Calculated properties

- La3As2P in P-3m1: r²SCAN volume of the unit cell (Z = 1) 175.1 Å³, volume per atom 29.18 Å³
- Cd7S3Te4 in Imm2: r²SCAN volume of the unit cell (Z = 2) 857.3 Å³
- As3PTe6 in Cm: vdW-DF3-opt1 cell volume V (20 atoms) 543.3 Å³, volume per atom 27.16 Å³
- alpha-cristobalite SiO2 in P4_12_12: CHGNet 0.3.0 (machine-learned potential) unit-cell volume (Z = 4) 186.3 Å³
- In6AlSb7 in R3m: r²SCAN cell volume (hexagonal axes) 1444 Å³, number of formula units Z 3
- Ti4Sc2Ba6O17 in P6_3/mmc: r²SCAN cell volume V 856.7 Å³, number of formula units Z 2, volume per atom 14.77 Å³
- Sc3FeBC3 in Cm: SevenNet-0 (machine-learned potential) cell volume V 186.2 Å³, number of atoms in the cell 16, volume per atom 11.64 Å³
- AlNa2BSe4 in I-4: HSE06 unit-cell volume (Z = 2) 367.6 Å³
- rock-salt GeS in Fm-3m: PET-OMAD-S (machine-learned potential) cell volume 152.3 Å³, number of formula units Z 4
- Cd3ZnMg4S8 in P1: r²SCAN conventional cell volume 371.4 Å³, number of formula units Z 1
- Nb4CrC4 in I4/m: PBEsol unit cell volume (Z = 2) 206.1 Å³, volume per atom 11.45 Å³
- Mo6TiFe2Rb2O24 in P-1: r2SCAN+U cell volume V 572.6 Å³, number of formula units Z 1, volume per atom 16.36 Å³